DFT results

formula	symmetry	functional	result
LiAlP2S6	#15	r²SCAN+rVV10	minimum phosphorus–sulfur bond distance d_min 2.02 Å; minimum aluminum–sulfur bond distance d_min 2.41 Å; minimum lithium–sulfur bond distance d_min 2.61 Å
NaCo3(HAsO4)2(AsO4)	#15	r²SCAN+U	minimum hydrogen–oxygen bond distance d_min 1.08 Å; minimum arsenic–oxygen bond distance d_min 1.67 Å; minimum cobalt–oxygen bond distance d_min 2.07 Å; minimum sodium–oxygen bond distance d_min 2.32 Å